Simulation summary

crystal, symmetry, functional, volume [Å3/atom]
TeSe3, R-3c, r²SCAN+D4, 24.6